monoclinic Hf2SnSe4Te2 (C2/m) was studied in r2SCAN+D3(BJ), where its unit cell volume equals 505.0 Å³ and its number of formula units Z equals 2. monoclinic Ga3AlNAs3 (Cm) was studied in HSEsol, where its unit-cell volume equals 303.4 Å³ and its number of atoms in the cell equals 16. Within HSE06+D3, ScBr2I (C2/m) is found to have a cell volume V (Z = 4) of 556.5 Å³. rhombohedral In4GaAsSb4 (R-3m) was studied in PET-OMAD-S (machine-learned potential), where its unit cell volume (hexagonal axes) equals 766.4 Å³ and its number of formula units Z equals 3. rhombohedral TbAlH6 (R-3m) was studied in r2SCAN, where its unit cell volume (hexagonal axes, Z = 3) equals 202.6 Å³. orthorhombic BaTcN3 (Cmcm) was studied in HISS+SOC, where its volume of the unit cell equals 318.6 Å³ and its number of atoms in the cell equals 20. AuAlS2 (P2/c) was studied in r2SCAN, where its cell volume (Z = 2) equals 150.5 Å³ and its volume per atom equals 18.81 Å³. Within SevenNet-l3i5 (machine-learned potential), rhombohedral LuScO2 (R-3m) is found to have a unit cell volume (hexagonal axes, 12 atoms) of 193.6 Å³.